Calculated properties

According to DFT-r2SCAN, Sr2Ti7O16 (#148) has an ab-plane effective electron mass of 12 mₑ and an electron effective mass along c of 3.9 mₑ.
According to DFT-r2SCAN, KHfON (#29) has an electron effective mass along c of 0.44 mₑ, a m_e*[100] of 0.83 mₑ and an electron effective mass m_e* along the b direction of 1.5 mₑ.